DFT results

When cubic CoTi<sub>2</sub>Li in Fm-3m, cubic is calculated with r2SCAN, the cell volume is 216.0 Å³ and the number of formula units Z is 4.
When orthorhombic Cd<sub>4</sub>Ge<sub>2</sub>O<sub>10</sub> in Imm2, orthorhombic is calculated with r2SCAN, the unit cell volume (32 atoms) is 562.2 Å³.
We ran r2SCAN+rVV10 on hcp Cd in P63/mmc and found that its conventional cell volume (2 atoms) is 42.82 Å³ and its volume per atom is 21.41 Å³.
We ran HSE06 on rhombohedral ScKTe<sub>2</sub> in R-3m, rhombohedral and found that its volume of the unit cell (hexagonal axes) is 390.2 Å³, its number of formula units Z is 3 and its volume per atom is 32.52 Å³.
When trigonal Zr<sub>2</sub>SnS<sub>3</sub>Se<sub>3</sub> in P3m1, trigonal is calculated with r2SCAN+D3(BJ), the volume of the unit cell is 218.5 Å³ and the number of formula units Z is 1.
When rhombohedral NbSrS<sub>2</sub> in R-3m, rhombohedral is calculated with r2SCAN, the cell volume V (hexagonal axes) is 265.6 Å³ and the number of atoms in the cell is 12.
We ran r2SCAN+rVV10 on tetragonal TlNi<sub>2</sub>Pd in P4/mmm, tetragonal and found that its unit cell volume (Z = 1) is 56.74 Å³.
When orthorhombic AlNi<sub>5</sub> in Pmmn, orthorhombic is calculated with HSE06 (remark: doubtful), the cell volume is 133.9 Å³ and the number of formula units Z is 2.
When orthorhombic WCo<sub>2</sub>Si<sub>2</sub> in Fmmm, orthorhombic is calculated with BEEF-vdW, the cell volume V (Z = 4) is 248.9 Å³.
When tetragonal MgCaS<sub>2</sub> in P4/mmm, tetragonal is calculated with r2SCAN, the volume of the conventional unit cell (Z = 1) is 82.40 Å³ and the volume per atom is 20.60 Å³.
We ran r2SCAN on Sn5O6 in P21 and found that its unit-cell volume is 410.1 Å³ and its number of formula units Z is 2.
When tetragonal Au<sub>3</sub>Pt in P4/mmm, tetragonal is calculated with PET-OMat-S (machine-learned potential), the volume of the unit cell (4 atoms) is 69.04 Å³.
When L12 AlCu<sub>3</sub> is calculated with r2SCAN+SOC, the cell volume (Z = 1) is 48.32 Å³.
When rhombohedral AlSr in R-3m, rhombohedral is calculated with optB88-vdW, the cell volume (hexagonal axes) is 432.8 Å³, the number of atoms in the cell is 12 and the volume per atom is 36.07 Å³.
We ran PBEsol on orthorhombic BiFeI in Pmn2<sub>1</sub>, orthorhombic and found that its conventional cell volume (6 atoms) is 142.2 Å³.
We ran r2SCAN on tetragonal PuBaKO<sub>4</sub> in I4mm, tetragonal and found that its cell volume is 252.4 Å³ and its number of formula units Z is 2.
We ran r2SCAN+rVV10 on tetragonal Sc<sub>4</sub>GeSe<sub>3</sub> in I4/mmm, tetragonal and found that its conventional cell volume (Z = 2) is 325.0 Å³.
When orthorhombic WMo<sub>3</sub>Mg<sub>4</sub>N<sub>8</sub> in Imm2, orthorhombic is calculated with r2SCAN, the volume of the conventional unit cell is 309.3 Å³ and the number of formula units Z is 2.
When monoclinic TiRb<sub>2</sub>F<sub>4</sub>Cl<sub>2</sub> in C2/m, monoclinic is calculated with optB86b-vdW (remark: doubtful: it relaxed to a cell whose proportions differ from the given one's by over 8%), the cell volume V (18 atoms) is 368.1 Å³.
When monoclinic MoWS<sub>2</sub>Se<sub>2</sub> in Pm, monoclinic is calculated with SevenNet-l3i5+D3(BJ) (machine-learned potential), the unit cell volume is 222.9 Å³ and the number of formula units Z is 2.
When hexagonal diamond (carbon) is calculated with revPBE+D3(BJ), the unit cell volume is 22.42 Å³, the number of atoms in the cell is 4 and the volume per atom is 5.605 Å³.
When tetragonal HfGeO<sub>4</sub> (hafnium germanate) in I4<sub>1</sub>md, tetragonal is calculated with PBEsol, the conventional cell volume (Z = 4) is 262.8 Å³.
We ran r2SCAN on rhombohedral ZnPt<sub>6</sub>Y<sub>2</sub>B in R-3m, rhombohedral and found that its cell volume (hexagonal axes) is 525.0 Å³ and its number of atoms in the cell is 30.
When tetragonal CSe<sub>2</sub> (carbon diselenide) in P4<sub>2</sub>/mnm, tetragonal is calculated with rev-vdW-DF2, the unit-cell volume is 182.8 Å³, the number of formula units Z is 2 and the volume per atom is 30.47 Å³.